Simulation summary

the learned potential PET-OMATPES, at its own relaxed structure and not DFT's gives Gd5Mg2Au10In3 in I4/mmm a volume V after geometry optimisation with a machine-learned force field of 21.27 Å³ per atom, a MLFF-predicted E_form after MLFF relaxation of -0.767 eV/atom and a ML-potential decomposition energy (negative if stable, all structures relaxed with the same potential) of 16 meV/atom.